| Compound | Space group | Case | Functional | ⟨δ⟩ relative to α-Fe [mm/s] |
|---|---|---|---|---|
| Fe3V2Ge2 | R3m, No. 160 | iron-57 Mössbauer spectra | r²SCAN | 0.04 |
| C16H10Fe4O12S4 | P-1 | 57Fe Mössbauer spectrum | r2SCAN+rVV10 | -0.19 |